DFT results

orthorhombic Mg4SO3 [Amm2, No. 38] by DFT (PBEsol) -> cell volume V 235.1 Å³, number of formula units Z 2
LiCuGa2SeS3 [Cm] by HSE06 hybrid DFT -> unit cell volume 320.4 Å³, number of formula units Z 2
monoclinic Al3Ag2Ti [Pm, No. 6] by r2SCAN+SOC -> unit-cell volume (6 atoms) 97.54 Å³
cubic SnRhZrLi [F-43m, No. 216] by M06-SX -> unit cell volume (16 atoms) 265.6 Å³
Y2In3Ga3N8 [P3m1] by r2SCAN meta-GGA -> volume of the conventional unit cell 234.0 Å³, number of atoms in the cell 16
orthorhombic BrCl2I [Aem2, No. 39] by r2SCAN+D3 -> conventional cell volume 504.8 Å³, number of atoms in the cell 16, volume per atom 31.55 Å³
tetragonal Al5P3As2 [I-4m2, No. 119] by DFT (PBEsol) -> unit cell volume 428.3 Å³, number of formula units Z 2
RhCo2 [P-3m1] by vdW-DF-cx -> unit cell volume 35.52 Å³, number of formula units Z 1